Formula, Space group, System, Theory, Remark, Result
H6InGaN2F6, Cm, biaxially strained by -1% in the (001) plane, mBJ, doubtful, reciprocal of the direction-averaged inverse hole effective mass 4.746 mₑ
BaSr2Al2MoO9, P-3m1, -, r2SCAN+D3(BJ)-ATM, doubtful, reciprocal of the direction-averaged inverse hole effective mass 1.229 mₑ
In5Cl2Br3, C2/m, -, optB88-vdW, doubtful, reciprocal of the direction-averaged inverse hole effective mass 0.320 mₑ
C6H4ClNO, P21, +2% biaxial strain in the (100) plane, rev-vdW-DF2, doubtful, reciprocal of the direction-averaged inverse hole effective mass 3.344 mₑ
TlMgAlCl6, P312, -, r2SCAN+SOC, doubtful, reciprocal of the direction-averaged inverse hole effective mass 0.750 mₑ
TlInPbBr2I2, Cm, -, r2SCAN+rVV10, doubtful, reciprocal of the direction-averaged inverse hole effective mass 0.925 mₑ
Ca2Sb2O7, P-1, -, DFT (PBEsol), -, reciprocal of the direction-averaged inverse hole effective mass 3.941 mₑ; Hill-averaged shear modulus G_H 30.65 GPa; aggregate Young's modulus Y (VRH) 81.70 GPa; VRH Poisson's ratio 0.333; v_L (polycrystal) 5.249 km s⁻¹
In3GaAl2N6, P1, -, DFT (PBEsol), doubtful, reciprocal of the direction-averaged inverse hole effective mass 0.318 mₑ
CsKRb2Ca4As4, I4mm, -, r2SCAN+rVV10, doubtful, reciprocal of the direction-averaged inverse hole effective mass 1.349 mₑ
Pb3HgSe4, P1, -, DFT (PBEsol), doubtful: the gap is so narrow that the bands may be inverted, reciprocal of the direction-averaged inverse hole effective mass 0.109 mₑ
CsAuCaTe2, Cmme, -, DFT (PBEsol), -, reciprocal of the direction-averaged inverse hole effective mass 0.859 mₑ
PbZnTe2, R3m, -1% biaxial strain in the (0001) plane, r2SCAN+D3(BJ), -, reciprocal of the direction-averaged inverse hole effective mass 0.394 mₑ; strain energy per atom 1.545 meV/atom; mean biaxial stress (tension positive) -0.709 GPa
Cs3Rb3ZnHg2Te3, Imm2, -, DFT (PBEsol), doubtful, reciprocal of the direction-averaged inverse hole effective mass 1.349 mₑ
LuSi2NbO8, I-4, -, r2SCAN meta-GGA, -, reciprocal of the direction-averaged inverse hole effective mass 1.608 mₑ
In2Al6As6BiSb, Cm, -, r2SCAN meta-GGA, -, reciprocal of the direction-averaged inverse hole effective mass 0.199 mₑ; enthalpy of mixing ΔH_mix from the P3m1 end members InAl3As3Sb and InAl3As3Bi 0.153 meV/atom
NaAlS2, R-3m, -, mBEEF, -, reciprocal of the direction-averaged inverse hole effective mass 0.790 mₑ
BaSrLaTaO6, Cm, -1.5% uniaxial strain along [001], HSE06 hybrid DFT, doubtful, reciprocal of the direction-averaged inverse hole effective mass 3.124 mₑ
SiO2 (silica), P2_1/c, -, r2SCAN meta-GGA, -, reciprocal of the direction-averaged inverse hole effective mass 3.053 mₑ
La4Ti4SiGeO18, Cm, -, DFT (PBEsol), doubtful, reciprocal of the direction-averaged inverse hole effective mass 2.782 mₑ
CsLiZrF6, P312, biaxially strained by -3% in the (0001) plane, r2SCAN meta-GGA, -, reciprocal of the direction-averaged inverse hole effective mass 2.132 mₑ; strain energy per atom 6.657 meV/atom; mean biaxial stress (tension positive) -1.694 GPa
Mg2Y2O5, P6_3/mmc, fixed Mg2Sc2O5 cell, vdW-DF2, doubtful, reciprocal of the direction-averaged inverse hole effective mass 1.941 mₑ
C26H34N4, P-1, 3 GPa, GAM, doubtful, reciprocal of the direction-averaged inverse hole effective mass 1.542 mₑ
ScAlNb2O8, P2, -, r2SCAN meta-GGA, -, reciprocal of the direction-averaged inverse hole effective mass 1.905 mₑ; Hill-averaged shear modulus G_H 74.41 GPa; aggregate Young's modulus Y (VRH) 199.0 GPa; max. Γ phonon freq. (computed cell) 828.4 cm⁻¹; enthalpy of mixing ΔH_mix from the P2/c end members ScNbO4 and AlNbO4 22.68 meV/atom; VRH Poisson's ratio 0.337
B7N4As3, I-4m2, -, r2SCAN meta-GGA, doubtful, reciprocal of the direction-averaged inverse hole effective mass 0.268 mₑ